crystal  space group  functional  remark  result
Sn3Si  P-4m2  DFT (PBEsol)  -  volume of the conventional unit cell 124.7 Å³; number of formula units Z 1
ZnHgPb2O6  R3  HSE12+SOC  -  unit cell volume (hexagonal axes) 388.1 Å³; number of formula units Z 3; volume per atom 12.94 Å³
half-Heusler MgCuSb  -  PBEsol+D3(BJ)  -  unit-cell volume (Z = 4) 222.8 Å³
Li5Ba2Sb3  R3m  HSEsol  -  volume of the conventional unit cell (hexagonal axes, 30 atoms) 782.4 Å³
TiNiCd  P-62m  r2SCAN meta-GGA  doubtful: it relaxed to a cell whose proportions differ from the given one's by over 8%  cell volume V 138.7 Å³; number of formula units Z 3
CeO2  I4_1/amd  DFT (PBEsol)  -  unit cell volume (12 atoms) 212.0 Å³
Ga3PN2  P-1  DFT (PBEsol)  -  unit cell volume (Z = 2) 170.6 Å³; volume per atom 14.21 Å³
ZrTiSi2  Pmn2_1  r2SCAN meta-GGA  -  unit cell volume 129.7 Å³; number of formula units Z 2
H4SnNBr3  R3  MACE-MPA-0 (machine-learned potential)  -  unit cell volume (hexagonal axes, 27 atoms) 628.9 Å³; volume per atom 23.29 Å³
Zn8O2(AsO3)(BO3)2(OH)3  C2  r2SCANh  -  volume of the conventional unit cell 700.6 Å³; number of formula units Z 2
YNiIn  Pnma  DFT (PBEsol)  -  unit cell volume 234.4 Å³; number of atoms in the cell 12
Cd8SeS3Te4  Pm  DFT (PBEsol)  -  conventional cell volume 475.7 Å³; number of atoms in the cell 16
Ga4PAsSb2  Ama2  MACE-MPA-0 (machine-learned potential)  -  unit-cell volume 820.7 Å³; number of formula units Z 4; volume per atom 25.65 Å³
LaPdAuIn  R3m  r2SCAN meta-GGA  -  cell volume (hexagonal axes) 278.4 Å³; number of formula units Z 3
TaNbMoRh  P4mm  r2SCAN meta-GGA  -  unit cell volume (4 atoms) 65.18 Å³
Ti2Co2AlSi  P2_1/m  r2SCAN meta-GGA  -  unit cell volume (Z = 2) 162.1 Å³; volume per atom 13.51 Å³
NiZn2Ga  P6_3/mmc  PET-OMat-S (machine-learned potential)  -  conventional cell volume 114.2 Å³; number of formula units Z 2
K2ClI  R-3m  DFT-LDA  -  conventional cell volume (hexagonal axes, 12 atoms) 402.7 Å³
V2W2S7Se  Pm  optB88-vdW  -  volume of the conventional unit cell 220.0 Å³; number of formula units Z 1; volume per atom 18.34 Å³
AlNi2Cu5  C2/m  DFT (PBEsol)  -  volume of the unit cell (Z = 2) 181.2 Å³
Sr2RuTiO6  I4/m  DFT (PBEsol)  -  conventional cell volume 237.0 Å³; number of atoms in the cell 20
CdHgZnTe3  P3m1  DFT (PBEsol)  -  cell volume 193.2 Å³; number of atoms in the cell 6
FeCoPt2  P4/mmm  r2SCAN meta-GGA  -  unit cell volume (Z = 1) 54.60 Å³
Zr4N4BrClI2  Fmm2  rev-vdW-DF2  -  unit cell volume (48 atoms) 1084 Å³